Crystal  Space group  Method  Result
C6H14N4S2  P-1  r2SCAN+rVV10  mean Bader basin volume (C) 9.5 Å³; mean Bader basin volume (H) 5.1 Å³; mean Bader basin volume (N) 16.1 Å³; mean Bader basin volume (S) 31.1 Å³
Mg3V4(PO4)6  P-1  r2SCAN+U  mean Bader basin volume (Mg) 5.1 Å³; mean Bader basin volume (V) 8.1 Å³; mean Bader basin volume (P) 2.7 Å³; mean Bader basin volume (O) 14.2 Å³